First-principles data

At the HSE06 hybrid DFT level, V_{Si} in Ge2S4Si (P21/c) (remark: further charges may be stable) shows a (0/2+) CTL above the VBM of 0.89 eV, a (0/2+) CTL below the CBM of 2.16 eV, a (2−/0) CTL above the VBM of 1.21 eV, a (2−/0) CTL below the CBM of 1.84 eV, a (4−/2−) CTL above the VBM of 1.86 eV and a (4−/2−) CTL below the CBM of 1.18 eV.
At the r2SCAN with HSE06 band edges level, Zr_{Ge} in GeO8Zr3 (I-42m) (remark: further charges may be stable) shows a (0/2+) CTL above the VBM of 0.63 eV and a (0/2+) CTL below the CBM of 5.09 eV.
At the r2SCAN meta-GGA level, La_{Si} in amorphous N-Si (42.9 at.% Si, balance N) (mean over sites) (remark: the same calculation in HSE06 failed its lab check in oxides; a learned potential made the glass) shows a (−/0) CTL above the VBM of 0.32 eV.
According to r2SCAN with HSE06 band edges, Zn vacancy in CdZnGe2P4 (I-4) (remark: further charges may be stable) has a (+/2+) CTL above the VBM of 0.27 eV, a (+/2+) CTL below the CBM of 1.58 eV, a (0/+) CTL above the VBM of 0.45 eV, a (0/+) CTL below the CBM of 1.40 eV, a (2−/0) CTL above the VBM of 0.49 eV and a (2−/0) CTL below the CBM of 1.35 eV.
According to r2SCAN+rVV10 with HSE06 band edges, V_{S} in 3R-molybdenum sulfide selenide (R3m) has a (−/0) CTL above the VBM of 0.88 eV, a (−/0) CTL below the CBM of 0.49 eV, a (2−/−) CTL above the VBM of 1.31 eV and a (2−/−) CTL below the CBM of 0.06 eV.
At the r2SCAN+rVV10 with HSE06 band edges level, N_{Se} in AgIn3P2Se2 (P-4m2) shows a (−/0) CTL above the VBM of 0.65 eV and a (−/0) CTL below the CBM of 0.29 eV.
According to HSE06 hybrid DFT, La on Ba's site in BaNiO2 (Cmcm) has a (0/+) CTL above the VBM of 1.83 eV and a (0/+) CTL below the CBM of 0.85 eV.
According to r2SCAN with HSE06 band edges, Tb on the Ag site in monoclinic K2Ag4S3 (C2/m) (site 4i at 0.48 0 0.87) (remark: further charges may be stable; 4f levels left out) has a (+/2+) CTL above the VBM of 0.79 eV, a (+/2+) CTL below the CBM of 0.09 eV, a (0/+) CTL above the VBM of 0.86 eV and a (0/+) CTL below the CBM of 0.02 eV.
According to r2SCAN with HSE06 band edges, C_{P} in skutterudite iridium triphosphide has a (−/0) CTL above the VBM of 0.01 eV and a (−/0) CTL below the CBM of 0.71 eV.
At the r2SCAN with HSE06 band edges level, V_{Ga} in ordered Ga1.5Al0.5O3 (R-3) (site 6c at 0 0 0.32) shows a (3−/2−) CTL above the VBM of 2.56 eV and a (3−/2−) CTL below the CBM of 2.72 eV.
According to HSE06 hybrid DFT, F on O's site in BeO (P42/mnm) has a (−/+) CTL above the VBM of 7.31 eV and a (−/+) CTL below the CBM of 1.83 eV.
According to PBE0, Fe on Ga's site next to Li on Ga's site in β-Ga2O3 (C2/m) has a (+/2+) CTL above the VBM of 0.77 eV, a (0/+) CTL above the VBM of 1.48 eV, a (−/0) CTL above the VBM of 1.69 eV and a (2−/−) CTL above the VBM of 2.17 eV.